Calculated properties

Compound, Symmetry, Functional, Absorption of a small sphere in water (400 to 700 nm) [μm²/μm³], Absorption of a small sphere in water (700 to 1350 nm) [μm²/μm³]
P₂Te, C2/m, r2SCAN+rVV10, 14, 5.5
Ti₄MnBe₃, P4/mmm, DFT (r2SCAN), 9.1, 4.0
Hf2Pd3Cu2, C2/m, DFT (r2SCAN), 12, 4.7
TiCu₃Ga, Cmcm, DFT (r2SCAN), 13, 5.8
BaAg2SnSb2, P-3m1, r2SCAN+rVV10, 12, 2.5
Mg₄IrCu, I422, DFT (r2SCAN), 19, 4.1
BaMgAg₂, R3m, DFT (r2SCAN), 45, 5.4
ZrNb₂B₄, Immm, DFT (r2SCAN), 13, 4.8